{"formula": "monoclinic BaReN3", "sg": "C2/c", "case": "(110) face", "xc": "DFT-r2SCAN", "surface formation energy [J m-2]": 0.46}
{"formula": "orthorhombic SiGe2", "sg": "Pnnm", "xc": "PET-OMat-S (machine-learned potential)", "lowest zone-centre optic mode frequency (negative when imaginary) [cm⁻¹]": -44.69}
{"formula": "trigonal Ge3Te2Se", "sg": "P-3m1", "case": "free holes", "xc": "HSE06+SOC", "(S²σ/τ)_max at T = 900 K [×10¹⁰ W/(m K² s)]": 190}
{"formula": "Na2SnS2", "sg": "Pbcn", "xc": "r2SCAN+rVV10", "crystal density [g/cm3]": 2.95, "ΔE vs. competing phases [meV atom⁻¹]": 11, "crystal binding energy relative to isolated atoms [eV atom⁻¹]": 3.40}
{"formula": "AlBO3", "sg": "Pnma", "xc": "DFT-r2SCAN", "per-atom electron population of the occupied Al(3p) states": 0.7, "centre of gravity of the occupied Al 3p states with respect to the top of the valence band [eV]": -4.73, "per-atom electron population of the occupied B(2p) states": 1.0, "centre of gravity of the occupied B 2p states with respect to the top of the valence band [eV]": -5.32, "per-atom electron population of the occupied O(2p) states": 5.0, "centre of gravity of the occupied O 2p states with respect to the top of the valence band [eV]": -3.46}
{"formula": "orthorhombic Cs3NaTe4", "sg": "Immm", "case": "(010) face, thickness t = 6.5 Å", "xc": "DFT-r2SCAN", "avg. NN distance r_NN [Å]": 3.181, "film thickness (nucleus to nucleus) [Å]": 6.957, "shortest interatomic distance d_min [Å]": 2.794}
{"formula": "orthorhombic SrIrIn4", "sg": "Pmma", "case": "(001) face", "xc": "DFT-r2SCAN", "work function Φ [eV]": 3.14}
{"formula": "cubic Ru2CrGe", "sg": "Fm-3m", "case": "(111) face, half a layer of Ge termination above Ru", "xc": "DFT-r2SCAN", "surface formation energy [J m-2]": 2.93}
{"formula": "monoclinic Sr2GdOsO6", "sg": "P21/c", "xc": "DFT-r2SCAN", "per-atom electron population of the occupied Gd(5d) states": 1.3, "centre of gravity of the occupied Gd 5d states with respect to the top of the valence band [eV]": -3.92, "per-atom electron population of the occupied Gd(4f) states": 7.1, "centre of gravity of the occupied Gd 4f states with respect to the top of the valence band [eV]": -3.27, "per-atom electron population of the occupied Os(5d) states": 5.2, "centre of gravity of the occupied Os 5d states with respect to the top of the valence band [eV]": -4.42}
{"formula": "monoclinic BaSnBr6", "sg": "C2/m", "xc": "r2SCAN+rVV10", "E_above_hull [meV atom⁻¹]": 60, "crystal binding energy relative to isolated atoms [eV atom⁻¹]": 3.19, "crystal density [g/cm3]": 4.65, "spin-orbit-corrected formation energy per atom [eV atom⁻¹]": -1.360}
{"formula": "trigonal CoAu2In2", "sg": "P3m1", "xc": "DFT-PBEsol", "C13 [GPa]": 79.44, "C33 [GPa]": 184.6, "C44 [GPa]": 37.99, "largest on-site spin moment [μB]": 0.992, "ν_H": 0.380, "longitudinal acoustic velocity (polycrystalline average) [km s⁻¹]": 3.561}
{"formula": "monoclinic Y5Nb2O12", "sg": "C2/m", "xc": "DFT-r2SCAN", "per cent change in a-axis length for a unit-cell volume change of 1 per cent": 0.30, "axial strain ε_b (%) at a volume strain of 1%": 0.34, "per cent change in c-axis length for a unit-cell volume change of 1 per cent": 0.36}
{"formula": "cubic AuZn(100) grown on tetragonal thallium tetrafluoroaluminate (001)", "xc": "r2SCAN+rVV10", "remark": "this method failed a lab check: work of separation", "work of interfacial separation [J m-2]": 0.411}
{"formula": "tetragonal MnCo5", "sg": "P4/mmm", "xc": "DFT-r2SCAN", "saturation magnetization [T]": 2.20, "spin polarization at E_F [%]": -71}
{"formula": "orthorhombic W2TaAl3", "sg": "Cmmm", "xc": "DFT-r2SCAN", "N(E) within ~0.2 eV of E_F [states/eV per atom]": 0.470}
{"formula": "B19 TiPd", "sg": "Pmma", "xc": "optB88-vdW", "N(E) within ~0.2 eV of E_F [states/eV per atom]": 1.246, "mean Fermi velocity ⟨v_F⟩ [10⁵ m/s]": 2.863}
{"formula": "hexagonal Ca10Pt7Ge3", "sg": "P63/mcm", "xc": "DFT-r2SCAN", "average net Bader charge per Ca atom [e]": 1.36, "average net Bader charge per Pt atom [e]": -1.69, "average net Bader charge per Ge atom [e]": -0.51}
{"formula": "Li2MgSnS4", "sg": "P2/m", "xc": "DFT-HSE06", "formation energy from the elements [eV atom⁻¹]": -1.12}
{"formula": "cubic Ni2GaS4", "sg": "Fd-3m", "xc": "OFR2", "mean atomic volume [A^3/atom]": 16.2}
{"formula": "WTeO6", "sg": "R-3", "xc": "DD-RSH-CAM with spin-orbit coupling", "calculated DD-RSH-CAM direct–fundamental gap difference E_g,dir − E_g [eV]": 0.53}
{"formula": "orthorhombic Sr3InGa", "sg": "Cmcm", "xc": "DFT-r2SCAN", "elastic stiffness constant C11 [GPa]": 50.7, "elastic stiffness constant C12 [GPa]": 12.7, "elastic stiffness constant C13 [GPa]": 8.6, "elastic stiffness constant C22 [GPa]": 33.3, "elastic stiffness constant C23 [GPa]": 13.8, "elastic stiffness constant C33 [GPa]": 51.8}
{"formula": "tetragonal Hf4VN4", "sg": "I4/m", "case": "(110) face, thickness t = 19.5 Å", "xc": "PET-OMat-S (machine-learned potential)", "surface formation energy [J m-2]": 2.34}
{"formula": "monoclinic MgPd2Zn3", "sg": "C2/m", "xc": "DFT-r2SCAN", "ε_2^inter(0.5 eV)": 136, "ε_2^inter(0.75 eV)": 76, "ε_2^inter(1 eV)": 34, "ε_2^inter(1.25 eV)": 19, "ε_2^inter(1.5 eV)": 15, "ε_2^inter(2 eV)": 11}
{"formula": "hexagonal potassium nonahydridorhenate(VII)", "sg": "P-62m", "case": "electrons in the conduction band", "xc": "r2SCAN+SOC", "S at carrier concentration 1e+18 cm⁻³ and T = 600 K [μV/K]": -804, "S at carrier concentration 1e+19 cm⁻³ and T = 600 K [μV/K]": -606, "S at carrier concentration 1e+20 cm⁻³ and T = 600 K [μV/K]": -407, "S at carrier concentration 1e+21 cm⁻³ and T = 600 K [μV/K]": -206}